Calculated properties

cubic SnRb2I6 by r²SCAN+rVV10 => magnetic moment 0.00 μB per formula unit
tetragonal CuSrTeF (P4/nmm, tetragonal) by r²SCAN => net magnetic moment 0.00 μB/formula unit
orthorhombic Sn9CuIrK4 (Fmm2, orthorhombic) by r²SCAN+rVV10 => magnetic moment per formula unit 0.00 μB
spinel Cr2MnS4 (Fd-3m, cubic) by DFT-LDA (remark: not the ground state) => total magnetic moment 10.99 μB per formula unit